## orthorhombic YAlO3 (Pnma)
r²SCAN results
LTC in the direction of easiest heat flow at 600 K from the phonon Boltzmann equation at the r2SCAN level: 6.08 W/m-K